{"compound": "glassy B₃₀C₅₆N₁₄ (mass density 2.801 g cm⁻³)", "method": "r2SCAN+rVV10", "remark": "a learned potential made the glass", "Cahill minimum lattice thermal conductivity at 300 K [W/mK]": 1.9, "Cahill-Pohl lower limit to the thermal conductivity at high T [W/mK]": 4.5, "longitudinal sound velocity [km s⁻¹]": 13.6, "transverse elastic wave velocity [km s⁻¹]": 8.01}
{"compound": "glassy In₀.₈₆Zn₀.₁₄O₁.₄₃", "method": "r2SCAN+rVV10", "remark": "a learned potential made the glass", "Cahill minimum lattice thermal conductivity at 300 K [W/mK]": 0.87, "Cahill-Pohl lower limit to the thermal conductivity at high T [W/mK]": 0.96, "longitudinal sound velocity [km s⁻¹]": 4.87, "transverse elastic wave velocity [km s⁻¹]": 2.37}
{"compound": "glassy SiBaOxNy (Si:Ba = 90:10, O:N = 45:55)", "method": "r2SCAN+rVV10", "remark": "a learned potential made the glass", "Cahill minimum lattice thermal conductivity at 300 K [W/mK]": 1.3, "Cahill-Pohl lower limit to the thermal conductivity at high T [W/mK]": 1.6, "longitudinal sound velocity [km s⁻¹]": 7.35, "transverse elastic wave velocity [km s⁻¹]": 4.24}
{"compound": "glassy ZrSrOxNy (Zr:Sr = 53:47, O:N = 83:17)", "method": "r2SCAN+rVV10", "remark": "a learned potential made the glass", "Cahill minimum lattice thermal conductivity at 300 K [W/mK]": 0.79, "Cahill-Pohl lower limit to the thermal conductivity at high T [W/mK]": 0.86, "longitudinal sound velocity [km s⁻¹]": 4.83, "transverse elastic wave velocity [km s⁻¹]": 2.50}
{"compound": "glassy SiCaZrOxNy (Si:Ca:Zr = 68:25:7, O:N = 95:5)", "method": "r2SCAN+rVV10", "remark": "a learned potential made the glass", "Cahill minimum lattice thermal conductivity at 300 K [W/mK]": 1.0, "Cahill-Pohl lower limit to the thermal conductivity at high T [W/mK]": 1.1, "longitudinal sound velocity [km s⁻¹]": 5.55, "transverse elastic wave velocity [km s⁻¹]": 3.13}
{"compound": "amorphous Hf52Zr31Si17 oxide", "method": "r2SCAN+rVV10", "remark": "a learned potential made the glass", "Cahill minimum lattice thermal conductivity at 300 K [W/mK]": 0.94, "Cahill-Pohl lower limit to the thermal conductivity at high T [W/mK]": 1.0, "longitudinal sound velocity [km s⁻¹]": 4.97, "transverse elastic wave velocity [km s⁻¹]": 2.61}
{"compound": "glassy Si₀.₉₃N₀.₀₇ (mass density 2.336 g cm⁻³)", "method": "r2SCAN+rVV10", "remark": "a learned potential made the glass", "Cahill minimum lattice thermal conductivity at 300 K [W/mK]": 1.1, "Cahill-Pohl lower limit to the thermal conductivity at high T [W/mK]": 1.3, "longitudinal sound velocity [km s⁻¹]": 7.89, "transverse elastic wave velocity [km s⁻¹]": 4.55}
{"compound": "glassy Si–C–N–H (60 at.% Si, 10 at.% C, 11 at.% N and 19 at.% H, mass density 2.290 g cm⁻³)", "method": "r2SCAN+rVV10", "remark": "a learned potential made the glass; the alloy has partly unmixed", "Cahill minimum lattice thermal conductivity at 300 K [W/mK]": 1.2, "Cahill-Pohl lower limit to the thermal conductivity at high T [W/mK]": 1.5, "longitudinal sound velocity [km s⁻¹]": 7.58, "transverse elastic wave velocity [km s⁻¹]": 4.37}
{"compound": "glassy AlLaOxNy (Al:La = 95:5, O:N = 50:50)", "method": "r2SCAN+rVV10", "remark": "a learned potential made the glass", "Cahill minimum lattice thermal conductivity at 300 K [W/mK]": 1.5, "Cahill-Pohl lower limit to the thermal conductivity at high T [W/mK]": 2.0, "longitudinal sound velocity [km s⁻¹]": 8.52, "transverse elastic wave velocity [km s⁻¹]": 4.77}
{"compound": "amorphous As26Ge21Te43Se10", "method": "r2SCAN+rVV10", "remark": "a learned potential made the glass; its conductivities tend to be high", "Cahill minimum lattice thermal conductivity at 300 K [W/mK]": 0.27, "Cahill-Pohl lower limit to the thermal conductivity at high T [W/mK]": 0.27, "longitudinal sound velocity [km s⁻¹]": 2.35, "transverse elastic wave velocity [km s⁻¹]": 1.27}
{"compound": "glassy In₀.₈₅Zn₀.₁₅O₁.₄₃", "method": "r2SCAN+rVV10", "remark": "a learned potential made the glass", "Cahill minimum lattice thermal conductivity at 300 K [W/mK]": 0.85, "Cahill-Pohl lower limit to the thermal conductivity at high T [W/mK]": 0.94, "longitudinal sound velocity [km s⁻¹]": 4.82, "transverse elastic wave velocity [km s⁻¹]": 2.36}
{"compound": "glassy Sn₀.₅₇Ga₀.₂₃Ge₀.₂O₁.₈₈₅", "method": "r2SCAN+rVV10", "remark": "a learned potential made the glass", "Cahill minimum lattice thermal conductivity at 300 K [W/mK]": 0.95, "Cahill-Pohl lower limit to the thermal conductivity at high T [W/mK]": 1.1, "longitudinal sound velocity [km s⁻¹]": 5.17, "transverse elastic wave velocity [km s⁻¹]": 2.67}
{"compound": "glassy Ge₃₉Sb₁₉Se₂₀Te₂₂", "method": "r2SCAN+rVV10", "remark": "a learned potential made the glass; its conductivities tend to be high", "Cahill minimum lattice thermal conductivity at 300 K [W/mK]": 0.32, "Cahill-Pohl lower limit to the thermal conductivity at high T [W/mK]": 0.33, "longitudinal sound velocity [km s⁻¹]": 2.70, "transverse elastic wave velocity [km s⁻¹]": 1.49}
{"compound": "glassy Si₀.₈₁N₀.₁₉ (mass density 2.513 g cm⁻³)", "method": "r2SCAN+rVV10", "remark": "a learned potential made the glass", "Cahill minimum lattice thermal conductivity at 300 K [W/mK]": 1.2, "Cahill-Pohl lower limit to the thermal conductivity at high T [W/mK]": 1.5, "longitudinal sound velocity [km s⁻¹]": 8.13, "transverse elastic wave velocity [km s⁻¹]": 4.64}
{"compound": "glassy Al₀.₇₂Ti₀.₁₉Mg₀.₀₉O₁.₅₅", "method": "r2SCAN+rVV10", "remark": "a learned potential made the glass", "Cahill minimum lattice thermal conductivity at 300 K [W/mK]": 1.4, "Cahill-Pohl lower limit to the thermal conductivity at high T [W/mK]": 1.8, "longitudinal sound velocity [km s⁻¹]": 7.55, "transverse elastic wave velocity [km s⁻¹]": 4.07}
{"compound": "glassy As₂₉Se₅₃Te₁₈", "method": "r2SCAN+rVV10", "remark": "a learned potential made the glass; its conductivities tend to be high", "Cahill minimum lattice thermal conductivity at 300 K [W/mK]": 0.25, "Cahill-Pohl lower limit to the thermal conductivity at high T [W/mK]": 0.25, "longitudinal sound velocity [km s⁻¹]": 2.16, "transverse elastic wave velocity [km s⁻¹]": 1.13}
{"compound": "glassy Al₀.₄₈Hf₀.₃₃Ti₀.₁₉O₁.₇₆", "method": "r2SCAN+rVV10", "remark": "a learned potential made the glass", "Cahill minimum lattice thermal conductivity at 300 K [W/mK]": 1.1, "Cahill-Pohl lower limit to the thermal conductivity at high T [W/mK]": 1.3, "longitudinal sound velocity [km s⁻¹]": 5.93, "transverse elastic wave velocity [km s⁻¹]": 3.15}
{"compound": "glassy As₂₉S₃₈Sb₃₃", "method": "r2SCAN+rVV10", "remark": "a learned potential made the glass; its conductivities tend to be high", "Cahill minimum lattice thermal conductivity at 300 K [W/mK]": 0.32, "Cahill-Pohl lower limit to the thermal conductivity at high T [W/mK]": 0.32, "longitudinal sound velocity [km s⁻¹]": 2.53, "transverse elastic wave velocity [km s⁻¹]": 1.39}
{"compound": "a-In14.6Zn14.6Ge11.4O59.3", "method": "r2SCAN+rVV10", "remark": "a learned potential made the glass", "Cahill minimum lattice thermal conductivity at 300 K [W/mK]": 0.90, "Cahill-Pohl lower limit to the thermal conductivity at high T [W/mK]": 1.0, "longitudinal sound velocity [km s⁻¹]": 4.83, "transverse elastic wave velocity [km s⁻¹]": 2.44}
{"compound": "glassy In₀.₈Zr₀.₁₂Hf₀.₀₈O₁.₆", "method": "r2SCAN+rVV10", "remark": "a learned potential made the glass", "Cahill minimum lattice thermal conductivity at 300 K [W/mK]": 0.89, "Cahill-Pohl lower limit to the thermal conductivity at high T [W/mK]": 0.99, "longitudinal sound velocity [km s⁻¹]": 4.98, "transverse elastic wave velocity [km s⁻¹]": 2.47}
{"compound": "glassy AlSiHfOxNy (Al:Si:Hf = 49:28:23, O:N = 57:43)", "method": "r2SCAN+rVV10", "remark": "a learned potential made the glass", "Cahill minimum lattice thermal conductivity at 300 K [W/mK]": 1.2, "Cahill-Pohl lower limit to the thermal conductivity at high T [W/mK]": 1.5, "longitudinal sound velocity [km s⁻¹]": 6.57, "transverse elastic wave velocity [km s⁻¹]": 3.67}
{"compound": "glassy As₂₀Sb₃₄Se₄₆", "method": "r2SCAN+rVV10", "remark": "a learned potential made the glass; its conductivities tend to be high", "Cahill minimum lattice thermal conductivity at 300 K [W/mK]": 0.28, "Cahill-Pohl lower limit to the thermal conductivity at high T [W/mK]": 0.29, "longitudinal sound velocity [km s⁻¹]": 2.35, "transverse elastic wave velocity [km s⁻¹]": 1.28}
{"compound": "amorphous Zr81Sr19 oxide", "method": "r2SCAN+rVV10", "remark": "a learned potential made the glass", "Cahill minimum lattice thermal conductivity at 300 K [W/mK]": 0.96, "Cahill-Pohl lower limit to the thermal conductivity at high T [W/mK]": 1.1, "longitudinal sound velocity [km s⁻¹]": 5.51, "transverse elastic wave velocity [km s⁻¹]": 2.84}